Calculations on trigonal LaY₂NC₂ (P-3m1) with DFT (r2SCAN) yield a unit cell volume (6 atoms) of 102.7 Å³.
Calculations on monoclinic BaAl₂TiO₆ (P2₁/m) with rigid-ion Morse (force field) yield a unit cell volume (Z = 2) of 259.0 Å³ and a volume per atom of 12.95 Å³.
With r²SCAN+rVV10, we obtain for Pb3V2O8 (C2/c) a unit cell volume of 776.4 Å³ and a number of formula units Z of 4.
Calculations on tetragonal MgF₂ (I4₁/amd) with DFT (r2SCAN) yield a unit cell volume of 143.6 Å³, a number of atoms in the cell of 12 and a volume per atom of 11.97 Å³.
With r²SCAN+rVV10, we obtain for tetragonal La₅AlS₄ (I4/m) a unit cell volume of 534.4 Å³ and a number of formula units Z of 2.
With DFT-PBEsol, we obtain for tetragonal InGaAsSb (P-4m2) a unit cell volume of 227.0 Å³ and a number of formula units Z of 2.
Calculations on RbMg4PAs2 (P4/mmm) with DFT (LDA) yield a unit cell volume of 190.4 Å³ and a number of formula units Z of 1.
Calculations on Ag2HgSnSTe3 (Cm) with DFT-PBEsol yield a unit cell volume (Z = 2) of 485.0 Å³.
With DFT (LDA), we obtain for tetragonal HfZrW₂V₄Ge₄ (I4mm) a unit cell volume of 355.0 Å³, a number of formula units Z of 2 and a volume per atom of 14.79 Å³.
Calculations on trigonal PtAlCrSe₄ (P3m1) with r²SCAN+rVV10 yield a unit cell volume of 601.4 Å³ and a number of atoms in the cell of 28.
Calculations on cubic CaTiO3 (Pm-3m) with DFT (r2SCAN) yield a unit cell volume of 57.15 Å³, a number of formula units Z of 1 and a volume per atom of 11.43 Å³.
With r²SCAN+U, we obtain for LuCuB5O10 (Ibam) a unit cell volume of 658.9 Å³ and a number of atoms in the cell of 68.